Simulation summary

Ir₃RuO₈ [Immm, orthorhombic] (uniaxial strain ∥ [100]: +2%) was studied in PBEsol+DMFT, where its Sommerfeld coefficient equals 18.31 mJ/(mol K²).
Within DFT (r2SCAN), the Ni₁₃In₉ IMC is found to have a relative formation volume ΔVf/V_elements of -14.57 %, a formation energy of -268.0 kJ/mol, an E_hull (compound itself excluded from the hull) of 118.4 kJ/mol, a Young's modulus of elasticity of 142.500 GPa, a K of 141.0 GPa and a shear modulus of 53.5 GPa.